When HfSe2 (space group C2/m, no. 12) is calculated with optB88-vdW, the volume is 25.8 Å^3/atom.